Within DFT (r2SCAN), Fe4ZnGaC2 (P-6m2) is found to have a bare conduction-electron plasma energy E_p of 2.33 eV, an unscreened plasma energy (minimum over polarisation directions) of 0.70 eV, a lowest plasmon energy of 13.44 eV, an absorptance averaged over the solar spectrum in the opaque limit of 47 %, a T_lum (film thickness 10 nm) of 19 % and a spectral width of the indefinite-permittivity range of 0.07 eV.

YbNi2Zn3 (P6/mmm) was studied in DFT (r2SCAN), where its bare conduction-electron plasma energy E_p equals 4.94 eV, its unscreened plasma energy (minimum over polarisation directions) equals 3.95 eV, its lowest plasmon energy equals 12.59 eV, its Q_LSP (−ε′/ε″) at 633 nm equals 0.42, its absorptance averaged over the solar spectrum in the opaque limit equals 34 % and its T_lum (film thickness 10 nm) equals 32 %.

YZr2Al2 (P4/mbm) was studied in DFT (r2SCAN), where its bare conduction-electron plasma energy E_p equals 3.74 eV, its unscreened plasma energy (minimum over polarisation directions) equals 2.48 eV, its lowest plasmon energy equals 15.06 eV, its absorptance averaged over the solar spectrum in the opaque limit equals 47 %, its T_lum (film thickness 10 nm) equals 35 % and its spectral width of the indefinite-permittivity range equals 0.00 eV.

TaRuRhGa (I-4m2) was studied in DFT (r2SCAN), where its bare conduction-electron plasma energy E_p equals 4.61 eV, its unscreened plasma energy (minimum over polarisation directions) equals 1.59 eV, its lowest plasmon energy equals 19.92 eV, its absorptance averaged over the solar spectrum in the opaque limit equals 46 %, its T_lum (film thickness 10 nm) equals 18 % and its spectral width of the indefinite-permittivity range equals 1.06 eV.

Within DFT (r2SCAN), HfTiC (Pmmn) is found to have a bare conduction-electron plasma energy E_p of 3.38 eV, an unscreened plasma energy (minimum over polarisation directions) of 2.47 eV, a lowest plasmon energy of 18.71 eV, an absorptance averaged over the solar spectrum in the opaque limit of 49 %, a T_lum (film thickness 10 nm) of 30 % and a spectral width of the indefinite-permittivity range of 0.00 eV.

LaPd2Ge2 (I4/mmm) was studied in DFT (r2SCAN), where its bare conduction-electron plasma energy E_p equals 5.16 eV, its unscreened plasma energy (minimum over polarisation directions) equals 4.50 eV, its lowest plasmon energy equals 14.18 eV, its Q_LSP (−ε′/ε″) at 633 nm equals 0.09, its absorptance averaged over the solar spectrum in the opaque limit equals 44 % and its T_lum (film thickness 10 nm) equals 42 %.

Within DFT (r2SCAN), CsCl-type PuRu (Pm-3m) is found to have a bare conduction-electron plasma energy E_p of 5.08 eV, a lowest plasmon energy of 12.27 eV, a Q_LSP (−ε′/ε″) at 633 nm of 0.11, an absorptance averaged over the solar spectrum in the opaque limit of 37 %, a T_lum (film thickness 10 nm) of 21 % and an interband ε_2 averaged over 800–2500 nm of 49.

Mg3Ag4Zn2 (C2/m) was studied in DFT (r2SCAN), where its bare conduction-electron plasma energy E_p equals 7.98 eV, its unscreened plasma energy (minimum over polarisation directions) equals 7.36 eV, its lowest plasmon energy equals 7.94 eV, its Q_LSP (−ε′/ε″) at 633 nm equals 0.50, its absorptance averaged over the solar spectrum in the opaque limit equals 22 % and its T_lum (film thickness 10 nm) equals 30 %.